{"compound": "C₁₃H₂₀BNO₂", "space_group": "#2", "method": "DFT-HSE06", "calculated band gap [eV]": 5.07}
{"compound": "cubic AlSb(110)/tetragonal ZrSiO₄(100) heterointerface", "method": "r2SCAN+rVV10 with HSE06 band edges", "valence offset (film less substrate) [eV]": 4.63, "conduction offset (film less substrate) [eV]": -0.30}
{"compound": "AuFe₄Nb", "space_group": "#216", "method": "DFT-r2SCAN", "log moment slope with log volume": 1.09, "hydrostatic bulk modulus [GPa]": 158}
{"compound": "YBi(PO4)2", "space_group": "I-4m2", "system": "Zr on Y's site, in the growth that favours it most", "method": "r2SCAN with HSE06 band edges", "formation energy with Fermi level in mid gap [eV]": 0.75}
{"compound": "CuSbSe", "space_group": "#62", "method": "DFT-r2SCAN", "reflectance (450 nm) [%]": 44, "reflectance (550 nm) [%]": 40, "reflectance (633 nm) [%]": 40, "reflectance (650 nm) [%]": 40}
{"compound": "BiSe₂", "space_group": "#12", "system": "p-type transport", "method": "HSE06 with spin–orbit coupling", "highest power factor over relaxation time (300 K) [×10¹⁰ W/(m K² s)]": 19, "highest power factor over relaxation time (600 K) [×10¹⁰ W/(m K² s)]": 43, "highest power factor over relaxation time (900 K) [×10¹⁰ W/(m K² s)]": 65}
{"compound": "C₈H₁₀K₄O₁₃", "space_group": "#5", "system": "electron transport", "method": "r2SCAN with spin–orbit coupling", "remark": "The electrons are so heavy that they may hop rather than move in bands, which the calculation assumes", "highest power factor over relaxation time (300 K) [×10¹⁰ W/(m K² s)]": 3.6, "highest power factor over relaxation time (600 K) [×10¹⁰ W/(m K² s)]": 3.8, "highest power factor over relaxation time (900 K) [×10¹⁰ W/(m K² s)]": 3.4}
{"compound": "Ga₂Pt₂Na", "space_group": "#127", "method": "DFT-r2SCAN", "states at the Fermi level [per eV per atom]": 0.25}
{"compound": "tetragonal Sr₃Ti₂O₇(001)/hexagonal InN(10-10) heterointerface", "method": "r2SCAN+rVV10 with HSE06 band edges", "valence offset (film less substrate) [eV]": -1.05, "conduction offset (film less substrate) [eV]": 1.72}
{"compound": "CaVSi2O6", "space_group": "C2/c", "method": "r2SCAN+U and HSE06", "electronic permittivity": 3.07, "ionic permittivity": 4.84, "refractive index": 1.75, "birefringence": 0.044, "reflectance below the gap": 0.075, "electronic polarisability [Å³ per formula unit]": 11.0}
{"compound": "Bi₂Sc₂K₂S", "space_group": "#139", "method": "r2SCAN+rVV10", "mean Bader basin volume (K) [Å³]": 24.4, "mean Bader basin volume (Sc) [Å³]": 12.4, "mean Bader basin volume (Bi) [Å³]": 58.1, "mean Bader basin volume (S) [Å³]": 26.6}
{"compound": "YIrZn4", "space_group": "F-43m", "method": "DFT-r2SCAN", "formation energy [eV per atom]": -0.49}
{"compound": "HgMgS₂", "space_group": "#156", "method": "RPA@r2SCAN", "formation energy [eV per atom]": -1.00}
{"compound": "Ni₆BAs₂", "space_group": "#189", "method": "DFT-r2SCAN", "absorption of a small sphere in water (400 to 700 nm) [μm²/μm³]": 14, "absorption of a small sphere in water (700 to 1350 nm) [μm²/μm³]": 3.9}
{"compound": "CoIrGe2", "space_group": "Pmn21", "method": "DFT-r2SCAN", "lattice constant a [Å]": 3.471, "lattice constant b [Å]": 5.396, "lattice constant c [Å]": 6.172, "density [g/cm³]": 11.39, "mean distance to the nearest neighbour [Å]": 2.400, "shortest distance from Ir to its first shell of neighbours [Å]": 2.407}
{"compound": "IrNi₂Ba₂", "space_group": "#166", "method": "r2SCAN+rVV10", "field gradient Vzz (Ba) [×10²¹ V/m²]": -8.67, "field gradient's asymmetry (Ba)": 0.00, "quadrupole coupling size (Ba) [MHz]": 49.5, "highest NQR line (Ba) [MHz]": 24.7, "field gradient Vzz (Ni) [×10²¹ V/m²]": -1.66, "field gradient's asymmetry (Ni)": 0.00}